r2SCAN + spin-orbit coupling gives zinc-blende gallium arsenide (remark: The undoped crystal's own electrons and holes change the coefficient by 10 μV/K or more up to 10¹⁸ per cm³ at 900 K, and the second set's often at heavier doping and lower temperature too. Those values hang on the gap, and on giving electrons and holes the same relaxation time. r2SCAN usually makes a gap too narrow. HSE06 gives these bands a gap of 1.26 eV) an undoped electrical conductivity over relaxation time at 600 K of 0.00077 ×10¹⁸ per Ω m s and an undoped electrical conductivity over relaxation time at 900 K of 0.023 ×10¹⁸ per Ω m s.
HSE06 gives rock-salt praseodymium phosphide an undoped electrical conductivity over relaxation time at 300 K of 49 ×10¹⁸ per Ω m s, an undoped electrical conductivity over relaxation time at 600 K of 52 ×10¹⁸ per Ω m s and an undoped electrical conductivity over relaxation time at 900 K of 55 ×10¹⁸ per Ω m s.
r2SCAN + spin-orbit coupling predicts that BaP2 (P2_1/c, monoclinic) (remark: The undoped crystal's own electrons and holes change the coefficient by 10 μV/K or more up to 10¹⁸ per cm³ at 600 K and up to 10¹⁹ at 900 K, and the second set's often at heavier doping and lower temperature too. Those values hang on the gap, and on giving electrons and holes the same relaxation time. r2SCAN usually makes a gap too narrow. HSE06 gives these bands a gap of 1.12 eV) has an undoped electrical conductivity over relaxation time at 600 K of 0.0036 ×10¹⁸ per Ω m s and an undoped electrical conductivity over relaxation time at 900 K of 0.080 ×10¹⁸ per Ω m s.
r2SCAN + spin-orbit coupling predicts that Ag3Sc3TiS8 (R-3m, rhombohedral) (remark: The undoped crystal's own electrons and holes change the coefficient by 10 μV/K or more up to 10¹⁹ per cm³ at 900 K, and the second set's often at heavier doping and lower temperature too. Those values hang on the gap, and on giving electrons and holes the same relaxation time. r2SCAN usually makes a gap too narrow. HSE06 gives these bands a gap of 1.61 eV) has an intrinsic σ/τ along the a axis at 600 K of 0.0038 ×10¹⁸ per Ω m s, an intrinsic σ/τ along the a axis at 900 K of 0.12 ×10¹⁸ per Ω m s, an intrinsic c-axis conductivity per unit relaxation time (σ_c/τ) at T = 600 K of 0.0033 ×10¹⁸ per Ω m s and an intrinsic c-axis conductivity per unit relaxation time (σ_c/τ) at T = 900 K of 0.11 ×10¹⁸ per Ω m s.
HSE06 + spin-orbit coupling gives NaSb (P2_1/c, monoclinic) an intrinsic σ/τ along the most conductive axis at 600 K of 0.0015 ×10¹⁸ per Ω m s, an intrinsic σ/τ along the most conductive axis at 900 K of 0.046 ×10¹⁸ per Ω m s, an undoped electrical conductivity over relaxation time along the second principal axis at 600 K of 0.0013 ×10¹⁸ per Ω m s, an undoped electrical conductivity over relaxation time along the second principal axis at 900 K of 0.043 ×10¹⁸ per Ω m s, an electrical conductivity divided by relaxation time (undoped, third-best conducting axis, 600 K) of 0.0013 ×10¹⁸ per Ω m s and an electrical conductivity divided by relaxation time (undoped, third-best conducting axis, 900 K) of 0.039 ×10¹⁸ per Ω m s.
r2SCAN + spin-orbit coupling predicts that Zr2Pd2AlBi (I-42d, tetragonal) (remark: The undoped crystal's own electrons and holes change the coefficient by 10 μV/K or more up to 10¹⁹ per cm³ at 600 K and up to 10²⁰ at 900 K, and the second set's often at heavier doping and lower temperature too. Those values, of which some even have their sign reversed, hang on the gap, and on giving electrons and holes the same relaxation time. HSE06 gives these bands a gap of 0.68 eV) has an intrinsic σ/τ along the a axis at 300 K of 5e-05 ×10¹⁸ per Ω m s, an intrinsic σ/τ along the a axis at 600 K of 0.044 ×10¹⁸ per Ω m s, an intrinsic σ/τ along the a axis at 900 K of 0.55 ×10¹⁸ per Ω m s, an intrinsic c-axis conductivity per unit relaxation time (σ_c/τ) at T = 300 K of 3e-05 ×10¹⁸ per Ω m s, an intrinsic c-axis conductivity per unit relaxation time (σ_c/τ) at T = 600 K of 0.031 ×10¹⁸ per Ω m s and an intrinsic c-axis conductivity per unit relaxation time (σ_c/τ) at T = 900 K of 0.39 ×10¹⁸ per Ω m s.
HSE06 + spin-orbit coupling gives HfP2 (Pnma) an intrinsic σ/τ along the a axis at 300 K of 110 ×10¹⁸ per Ω m s, an intrinsic σ/τ along the a axis at 600 K of 110 ×10¹⁸ per Ω m s, an intrinsic σ/τ along the a axis at 900 K of 110 ×10¹⁸ per Ω m s, an intrinsic σ/τ along b at 300 K of 78 ×10¹⁸ per Ω m s, an intrinsic σ/τ along b at 600 K of 81 ×10¹⁸ per Ω m s and an intrinsic σ/τ along b at 900 K of 86 ×10¹⁸ per Ω m s.
HSE06 + spin-orbit coupling gives ScGeSe3 (Cmc2_1, orthorhombic) an intrinsic c-axis conductivity per unit relaxation time (σ_c/τ) at T = 300 K of 230 ×10¹⁸ per Ω m s, an intrinsic c-axis conductivity per unit relaxation time (σ_c/τ) at T = 600 K of 230 ×10¹⁸ per Ω m s and an intrinsic c-axis conductivity per unit relaxation time (σ_c/τ) at T = 900 K of 230 ×10¹⁸ per Ω m s.
r2SCAN + spin-orbit coupling predicts that Ge2SeS (Pmc2_1, orthorhombic) (remark: The undoped crystal's own electrons and holes change the coefficient by 10 μV/K or more up to 10¹⁸ per cm³ at 900 K, and the second set's often at heavier doping and lower temperature too. Those values hang on the gap, and on giving electrons and holes the same relaxation time. r2SCAN usually makes a gap too narrow. HSE06 gives these bands a gap of 1.51 eV) has an intrinsic σ/τ along the a axis at 600 K of 4.3e-05 ×10¹⁸ per Ω m s, an intrinsic σ/τ along the a axis at 900 K of 0.0054 ×10¹⁸ per Ω m s, an intrinsic σ/τ along b at 600 K of 4.8e-05 ×10¹⁸ per Ω m s, an intrinsic σ/τ along b at 900 K of 0.0058 ×10¹⁸ per Ω m s, an intrinsic c-axis conductivity per unit relaxation time (σ_c/τ) at T = 600 K of 0.00013 ×10¹⁸ per Ω m s and an intrinsic c-axis conductivity per unit relaxation time (σ_c/τ) at T = 900 K of 0.014 ×10¹⁸ per Ω m s.
HSE06 + spin-orbit coupling gives CuInZrS3 (Cmcm, orthorhombic) an intrinsic σ/τ along the a axis at 600 K of 0.00020 ×10¹⁸ per Ω m s, an intrinsic σ/τ along the a axis at 900 K of 0.016 ×10¹⁸ per Ω m s, an intrinsic σ/τ along b at 600 K of 0.00011 ×10¹⁸ per Ω m s, an intrinsic σ/τ along b at 900 K of 0.0080 ×10¹⁸ per Ω m s, an intrinsic c-axis conductivity per unit relaxation time (σ_c/τ) at T = 600 K of 0.00013 ×10¹⁸ per Ω m s and an intrinsic c-axis conductivity per unit relaxation time (σ_c/τ) at T = 900 K of 0.0089 ×10¹⁸ per Ω m s.
HSE06 gives RbNdTe2 (R-3m, rhombohedral) an intrinsic σ/τ along the a axis at 900 K of 0.00010 ×10¹⁸ per Ω m s and an intrinsic c-axis conductivity per unit relaxation time (σ_c/τ) at T = 900 K of 3.2e-05 ×10¹⁸ per Ω m s.
r2SCAN + spin-orbit coupling gives Sb2AsSe2 (C2/m, monoclinic) (remark: The undoped crystal's own electrons and holes change the coefficient by 10 μV/K or more up to 10¹⁹ per cm³ at 300 K, up to 10¹⁹ at 600 K and up to 10²⁰ at 900 K, and the second set's often at heavier doping and lower temperature too. Those values, of which some even have their sign reversed, hang on the gap, and on giving electrons and holes the same relaxation time. r2SCAN usually makes a gap too narrow. HSE06 gives these bands a gap of 0.29 eV) an intrinsic σ/τ along the most conductive axis at 300 K of 0.39 ×10¹⁸ per Ω m s, an intrinsic σ/τ along the most conductive axis at 600 K of 2.8 ×10¹⁸ per Ω m s, an intrinsic σ/τ along the most conductive axis at 900 K of 7.0 ×10¹⁸ per Ω m s, an undoped electrical conductivity over relaxation time along the second principal axis at 300 K of 0.11 ×10¹⁸ per Ω m s, an undoped electrical conductivity over relaxation time along the second principal axis at 600 K of 0.75 ×10¹⁸ per Ω m s and an undoped electrical conductivity over relaxation time along the second principal axis at 900 K of 1.8 ×10¹⁸ per Ω m s.
HSE06 + spin-orbit coupling predicts that Sn3As2S6 (P-3) has an undoped electrical conductivity over relaxation time at 600 K of 0.0054 ×10¹⁸ per Ω m s and an undoped electrical conductivity over relaxation time at 900 K of 0.11 ×10¹⁸ per Ω m s.
r2SCAN + spin-orbit coupling predicts that Ag4TiSe4 (I-42m, tetragonal) (remark: The undoped crystal's own electrons and holes change the coefficient by 10 μV/K or more up to 10¹⁸ per cm³ at 900 K, and the second set's often at heavier doping and lower temperature too. Those values hang on the gap, and on giving electrons and holes the same relaxation time. r2SCAN usually makes a gap too narrow) has an undoped electrical conductivity over relaxation time at 600 K of 3.4e-05 ×10¹⁸ per Ω m s and an undoped electrical conductivity over relaxation time at 900 K of 0.0038 ×10¹⁸ per Ω m s.
HSE06 + spin-orbit coupling predicts that CaCdSn (P-62m, hexagonal) has an undoped electrical conductivity over relaxation time at 300 K of 28 ×10¹⁸ per Ω m s, an undoped electrical conductivity over relaxation time at 600 K of 30 ×10¹⁸ per Ω m s and an undoped electrical conductivity over relaxation time at 900 K of 36 ×10¹⁸ per Ω m s.
HSE06 + spin-orbit coupling gives zinc tin phosphide (P-4m2, tetragonal) an intrinsic σ/τ along the a axis at 600 K of 2.7e-05 ×10¹⁸ per Ω m s, an intrinsic σ/τ along the a axis at 900 K of 0.0034 ×10¹⁸ per Ω m s, an intrinsic c-axis conductivity per unit relaxation time (σ_c/τ) at T = 600 K of 2.2e-05 ×10¹⁸ per Ω m s and an intrinsic c-axis conductivity per unit relaxation time (σ_c/τ) at T = 900 K of 0.0028 ×10¹⁸ per Ω m s.